{"compound": "ZrRuPdSi2", "space_group": "I-4m2", "method": "SevenNet-0 (machine-learned potential)", "V/N [A^3/atom]": 15.8}